According to r²SCAN+U+rVV10 and HSE06, O1-CoO$_{2}$ has a strongest infrared line of 602 cm-1, a strongest infrared line's intensity of 2186 km/mol, a total infrared intensity of 2238 km/mol and a highest polar longitudinal frequency of 732 cm-1.